| compound | symmetry | case | theory | result |
|---|---|---|---|---|
| Zr4HfTaMo2C8 | C2/m | -1% biaxial strain in the (001) plane | PBEsol+DMFT | electronic specific heat coefficient Cel/T 13.09 mJ/(mol K²) |
| MgMo2O5 | Cmcm | - | harmonic phonons (r2SCAN+U, with PBEsol+U's Born charges) | r2SCAN+U vibrational entropy S_vib at 298 K 142.4 J/(mol K); vibrational heat capacity Cv at 298 K from r2SCAN+U harmonic phonons 150.4 J/(mol K); min ωph(q) over cell-doubling q (r2SCAN+U, < 0 if imaginary) 55 cm-1; first phononic bandgap edge ratio f_upper/f_lower from r2SCAN+U (1 when there is no gap) 1; ω_max(Γ) (r2SCAN+U, no LO-TO splitting) 750 cm-1; wavenumber of the largest imaginary mode at the r²SCAN+U level (written as negative, 0 if absent) 0 cm-1 |
| tetragonal RuIr4 | I4/m | - | r²SCAN | energy above hull (E_hull) 8 meV/atom; E_coh per atom 6.99 eV atom⁻¹; N(EF) 0.83 per eV per atom; γ_bare 9.85 mJ/(mol K²); theoretical density 20.56 g/cm^3; ΔEf with SOC -0.039 eV atom⁻¹ |
| orthorhombic YAuSi | Pmmm | - | r²SCAN | energy above hull (E_hull) 27 meV/atom; E_coh per atom 4.96 eV atom⁻¹; N(EF) 0.37 per eV per atom; γ_bare 2.61 mJ/(mol K²); theoretical density 8.44 g/cm^3; ΔEf with SOC -0.921 eV atom⁻¹ |